Computed values

[r2SCAN+rVV10] AcBr8InSn2 (P-1): electric field gradient V_zz at Sn = -10.2 ×10²¹ V/m², asymmetry parameter of the electric field gradient at Sn = 0.15